HSE06, of the electrons alone, at long wavelengths predicts that BaPbZr2O6 (Amm2) has a birefringence Δn of 0.024 and a refractive index n of 2.160. r²SCAN, of the electrons alone, at long wavelengths predicts that Li4Ge4Te3Se3 (Cm) has a birefringence Δn of 1.639 and a refractive index n of 4.012. HSE06, of the electrons alone, at long wavelengths predicts that Ca2Te3O8 (C2/c) has a birefringence Δn of 0.208 and a refractive index n of 1.733. r²SCAN, of the electrons alone, at long wavelengths gives ZrTi2S6 (C2/m) a birefringence Δn of 1.278 and a refractive index n of 3.500. HSE06, of the electrons alone, at long wavelengths gives CsClF4 (I4/mcm) a birefringence Δn of 0.099 and a refractive index n of 1.453. r²SCAN, of the electrons alone, at long wavelengths predicts that TaO2(ClO2) (P2_1) has a birefringence Δn of 0.243 and a refractive index n of 2.187. HSE06, of the electrons alone, at long wavelengths gives albite NaAlSi3O8 a birefringence Δn of 0.012 and a refractive index n of 1.511. Measurements on it find a size of the birefringence of 0.008 (albite) and a refractive index of 1.529 (albite, average refractive index). HSE06, of the electrons alone, at long wavelengths predicts that LiTa(BO3)2 (R-3) has a birefringence Δn of 0.207 and a refractive index n of 1.823. r²SCAN, of the electrons alone, at long wavelengths predicts that LiSnBr3 (P6_3) has a birefringence Δn of 0.033 and a refractive index n of 2.164. r²SCAN, of the electrons alone, at long wavelengths predicts that KAsS2 (Cc) has a birefringence Δn of 0.706. r²SCAN, of the electrons alone, at long wavelengths gives K4PtTe2 (R-3m) a birefringence Δn of 0.368 and a refractive index n of 2.007. r²SCAN, of the electrons alone, at long wavelengths gives senarmontite (antimony trioxide) a birefringence Δn of 0.000 and a refractive index n of 2.100. When Sb2O3 (Fd-3m) is measured, the refractive index is 2.087 (senarmontite, at 589 nm). When Sb2O3 (valentinite, Pccn) is measured, the size of the birefringence is 0.17 (single crystal). HSE06, of the electrons alone, at long wavelengths gives K2GeAs2O6 (R-3m) a birefringence Δn of 0.245 and a refractive index n of 1.810. r²SCAN, of the electrons alone, at long wavelengths gives BiPO4 (P21/m) a birefringence Δn of 0.109 and a refractive index n of 1.959. r²SCAN, of the electrons alone, at long wavelengths gives BaSnS2 (P2_1/c) a birefringence Δn of 0.112 and a refractive index n of 2.546. r²SCAN, of the electrons alone, at long wavelengths gives Ba3Zr2Te2S5 (I4/mmm) a birefringence Δn of 0.082 and a refractive index n of 2.939. r²SCAN, of the electrons alone, at long wavelengths gives HgPdS2 (P2_1/c) a birefringence Δn of 0.420 and a refractive index n of 3.340. r²SCAN, of the electrons alone, at long wavelengths gives mixed-valence perovskite CsAuBr3 a birefringence Δn of 1.960 and a refractive index n of 3.480. r²SCAN, of the electrons alone, at long wavelengths gives Rb2Te5 (C2/m) a birefringence Δn of 1.243 and a refractive index n of 3.440. r²SCAN, of the electrons alone, at long wavelengths predicts that Be(N3)2 (beryllium azide) (P4_2/m) has a birefringence Δn of 0.284 and a refractive index n of 1.642. r²SCAN, of the electrons alone gives Th2N2Te (I4/mmm) a birefringence Δn of 0.218 and a refractive index n of 2.926. r²SCAN, of the electrons alone, at long wavelengths gives BiThO3(IO3) (P2_1/c) a birefringence Δn of 0.124 and a refractive index n of 2.244. r²SCAN, of the electrons alone, at long wavelengths gives Li5Ca4MgAs5 (R3m) a birefringence Δn of 0.195 and a refractive index n of 2.796. r²SCAN, of the electrons alone, at long wavelengths gives Ca2YAgSe4 (Cmmm) a birefringence Δn of 0.037 and a refractive index n of 2.515. r²SCAN, of the electrons alone, at long wavelengths gives MgCuSb (F-43m) a birefringence Δn of 0.000 and a refractive index n of 3.740. r²SCAN, of the electrons alone predicts that Na3BN2 (C2/m) has a birefringence Δn of 0.208 and a refractive index n of 1.773.